DFT results

CsAgTe (space group Pnma) by DFT (r2SCAN) → calculated minimum direct energy gap 2.10 eV
Mg2TeO5 (space group C2/c) by hybrid DFT (HSE06) → calculated minimum direct energy gap 4.56 eV